## Ba2Pd6ZnIn (space group R-3)
r2SCAN results
remark: metallic, and in good metals electrons carry most of the heat
Pugh's ratio B/G: 4.46
longitudinal speed of sound: 3.52 km/s
transverse elastic wave velocity v_t: 1.46 km/s
average acoustic velocity: 1.66 km/s
Debye temperature: 175 K
minimum phonon thermal conductivity: 0.45 W/m·K

## BaYS2 (space group R-3m)
r²SCAN+rVV10 results
remark: metallic, and in good metals electrons carry most of the heat
Pugh's ratio B/G: 1.65
longitudinal speed of sound: 5.21 km/s
transverse elastic wave velocity v_t: 3.01 km/s
average acoustic velocity: 3.34 km/s
Debye temperature: 338 K
minimum phonon thermal conductivity: 0.72 W/m·K

## LiYMo3O8 (space group P3m1)
r²SCAN+U results
Pugh's ratio B/G: 2.68
longitudinal speed of sound: 5.99 km/s
transverse elastic wave velocity v_t: 2.99 km/s
average acoustic velocity: 3.35 km/s
Debye temperature: 432 K
minimum phonon thermal conductivity: 1.2 W/m·K

## ZrRhPtZn (space group I-4m2)
r2SCAN results
remark: metallic, and in good metals electrons carry most of the heat
Pugh's ratio B/G: 2.73
longitudinal speed of sound: 4.89 km/s
transverse elastic wave velocity v_t: 2.43 km/s
average acoustic velocity: 2.72 km/s
Debye temperature: 323 K
minimum phonon thermal conductivity: 0.86 W/m·K

## ScVRu2 (space group P4/mmm)
r2SCAN results
remark: metallic, and in good metals electrons carry most of the heat
Pugh's ratio B/G: 2.05
longitudinal speed of sound: 6.31 km/s
transverse elastic wave velocity v_t: 3.43 km/s
average acoustic velocity: 3.83 km/s
Debye temperature: 465 K
minimum phonon thermal conductivity: 1.2 W/m·K

## Ce2Ni2In (space group P4/mbm)
r2SCAN results
remark: metallic, and in good metals electrons carry most of the heat
Pugh's ratio B/G: 2.73
longitudinal speed of sound: 4.01 km/s
transverse elastic wave velocity v_t: 1.99 km/s
average acoustic velocity: 2.23 km/s
Debye temperature: 244 K
minimum phonon thermal conductivity: 0.60 W/m·K

## MgFeInO4 (space group Imma)
r²SCAN+U results
Pugh's ratio B/G: 2.26
longitudinal speed of sound: 7.10 km/s
transverse elastic wave velocity v_t: 3.75 km/s
average acoustic velocity: 4.19 km/s
Debye temperature: 552 K
minimum phonon thermal conductivity: 1.6 W/m·K

## Ca2ScZrAs4 (space group P2/m)
r2SCAN results
remark: metallic, and in good metals electrons carry most of the heat
Pugh's ratio B/G: 1.83
longitudinal speed of sound: 5.18 km/s
transverse elastic wave velocity v_t: 2.91 km/s
average acoustic velocity: 3.24 km/s
Debye temperature: 338 K
minimum phonon thermal conductivity: 0.75 W/m·K

## C16H10Cl4O6Zn (space group P-1)
r²SCAN+rVV10 results
Pugh's ratio B/G: 2.48
longitudinal speed of sound: 3.49 km/s
transverse elastic wave velocity v_t: 1.79 km/s
average acoustic velocity: 2.00 km/s
Debye temperature: 263 K
minimum phonon thermal conductivity: 0.76 W/m·K

## Y4SiTeSe2 (space group P2/m)
r²SCAN+rVV10 results
remark: metallic, and in good metals electrons carry most of the heat
Pugh's ratio B/G: 1.61
longitudinal speed of sound: 4.99 km/s
transverse elastic wave velocity v_t: 2.91 km/s
average acoustic velocity: 3.22 km/s
Debye temperature: 326 K
minimum phonon thermal conductivity: 0.69 W/m·K

## InSn2GeTe4 (space group P2/m)
r²SCAN+rVV10 results
remark: metallic, and in good metals electrons carry most of the heat
Pugh's ratio B/G: 1.97
longitudinal speed of sound: 3.55 km/s
transverse elastic wave velocity v_t: 1.95 km/s
average acoustic velocity: 2.18 km/s
Debye temperature: 209 K
minimum phonon thermal conductivity: 0.43 W/m·K

## LaYCo2Si2 (space group P4mm)
r2SCAN results
remark: metallic, and in good metals electrons carry most of the heat
Pugh's ratio B/G: 1.58
longitudinal speed of sound: 4.68 km/s
transverse elastic wave velocity v_t: 2.74 km/s
average acoustic velocity: 3.04 km/s
Debye temperature: 340 K
minimum phonon thermal conductivity: 0.80 W/m·K